Sn3S4Se2 (R3), sheet, 1 layer | rVV10 | cleaving energy 0.36 J/m^2
Pt<sub>4</sub>S<sub>3</sub>Se<sub>5</sub> (Pm), sheet, 2 ML | rVV10 | cleaving energy 0.53 J/m^2
Zr<sub>2</sub>TaSnSe<sub>8</sub> (Pm), sheet, 2 ML | r2SCAN+D3(BJ) | cleaving energy 0.38 J/m^2
Hf<sub>2</sub>SnSe<sub>5</sub>Te (Cm), sheet, thickness 1 layer | HSE06+D3 | cleaving energy 0.22 J/m^2
VSe<sub>2</sub>H (R3m), sheet, 5 ML | rVV10 | cleaving energy 0.48 J/m^2
WMoSSe3 (Pmc21), sheet, 3 layers | rVV10 | cleaving energy 0.49 J/m^2
VSe<sub>2</sub> (vanadium diselenide) (Cmce), sheet, 2 ML | r2SCAN+D3(BJ) | cleaving energy 0.45 J/m^2
InPbClI<sub>2</sub> (Cmcm), sheet, 3 ML | rVV10 | cleaving energy 0.47 J/m^2
H<sub>3</sub>CdSI<sub>3</sub> (P1), sheet, 2 ML | rVV10 | cleaving energy 0.22 J/m^2
1T-hafnium diselenide, sheet, 2 ML | r2SCAN+D3(BJ) | cleaving energy 0.36 J/m^2
InSiS<sub>3</sub> (P-31m), sheet, 3 ML | r2SCAN+D3(BJ) | cleaving energy 0.29 J/m^2